We ran GGA-PBEsol on L12 Pt$_{3}$Zn [Pm-3m] and found that its ΔH$_{f}$ is -0.32 eV atom⁻¹. We ran r2SCAN+rVV10, from the Fermi surface on hexagonal Ac$_{3}$ZrSb$_{3}$Te$_{2}$ [P6$_{3}$/mcm] and found that its average plasma frequency ω$_{p}$ is 0.83 eV.